Compound	Space group	Theory	Result
AgCsF6Mn	Imma	PBE+U	unit-cell volume (Z = 4) 639.7 Å³
GaGeSr	P63/mmc	r2SCAN+rVV10	unit-cell volume (12 atoms) 294.2 Å³
ClIIn2	P4/mmm	MACE-MPA-0 (machine-learned potential)	unit-cell volume 158.5 Å³; number of formula units Z 1
CdZnGe2P4	I-4	DFT (r2SCAN)	unit-cell volume (16 atoms) 338.6 Å³
TbTh2Al6	P6/mmm	DFT (r2SCAN)	unit-cell volume 207.1 Å³; number of atoms in the cell 9
V5InC2	Immm	DFT (r2SCAN)	unit-cell volume 192.3 Å³; number of atoms in the cell 16
GeHfRu4Zn2	P4/mmm	optB88-vdW	unit-cell volume 117.4 Å³; number of formula units Z 1
Al35As36Sn	P-3m1	DFT (r2SCAN)	unit-cell volume (72 atoms) 1314 Å³; volume per atom 18.25 Å³